Calculated properties

At the GFN1-xTB (tight binding) level, C in R-3m (-2% biaxial strain in the (0001) plane) shows a strain energy Es of 34.06 meV per atom and an average in-plane stress (σxx + σyy)/2 (tensile > 0) of -32.85 GPa. According to MEAM (force field), rocksalt TiN (-1% uniaxial strain along [111]) has a strain energy Es of 1.392 meV per atom and an applied uniaxial stress (σ > 0 for tension) of -4.673 GPa. According to SevenNet-l3i5 (machine-learned potential), 2H-SiC in P63mc (+1% biaxial strain in the (0001) plane) has a strain energy Es of 3.246 meV per atom and an average in-plane stress (σxx + σyy)/2 (tensile > 0) of 4.891 GPa. At the PET-OMat-S+D3(BJ) (machine-learned potential) level, beta-Li₃Sb (-0.8% uniaxial strain along [110]) shows a strain energy Es of 0.194 meV per atom and an applied uniaxial stress (σ > 0 for tension) of -0.520 GPa.